First-principles data

formula & symmetry & system & functional & result \\
\hline
BaH2SiP4O14 & P-1 & at 600 K & r²SCAN & median phonon group velocity (heat-carrying modes, κ$_{max}$ direction) 1.9 km s⁻¹ \\
Co1 S3 Sb1 & Pnma, no. 62 & for T = 300 K & r²SCAN & v$_{median}$ of heat carriers along the axis of smallest κ 1.7 km s⁻¹; τ$_{median}$ of heat carriers along the axis of smallest κ 19 ps \\
Bi2 Cl1 Eu1 O4 & P4/mmm, no. 123 & for T = 300 K & r²SCAN & v$_{median}$ of heat carriers along the axis of smallest κ 1.0 km s⁻¹; τ$_{median}$ of heat carriers along the axis of smallest κ 25 ps \\
ordered K$_{0.5}$Na$_{0.5}$MgSi$_{2}$O$_{5}$F & C2/m, no. 12 & for T = 600 K & r²SCAN & v$_{median}$ of heat carriers along the axis of smallest κ 2.1 km s⁻¹; τ$_{median}$ of heat carriers along the axis of smallest κ 3.1 ps \\
Pb2As3O6Br & P21/m & at 300 K & r²SCAN & v$_{median}$ of heat carriers along the axis of smallest κ 0.91 km s⁻¹; τ$_{median}$ of heat carriers along the axis of smallest κ 6.8 ps \\
indium vanadate & Pnc2, no. 30 & for T = 600 K & r²SCAN & v$_{median}$ of heat carriers along the axis of smallest κ 1.9 km s⁻¹; τ$_{median}$ of heat carriers along the axis of smallest κ 1.8 ps \\
Hg1 In4 P4 S1 & R3m, no. 160 & for T = 600 K & r2SCAN+rVV10 & v$_{median}$ of heat carriers along the axis of smallest κ 1.7 km s⁻¹; τ$_{median}$ of heat carriers along the axis of smallest κ 6.3 ps \\